Computed values

crystal & functional & interfacial distance [angstrom] \\
\hline
La$_2$SiO$_5$(100) covered by Ir(001) & r²SCAN+rVV10 & 2.32 \\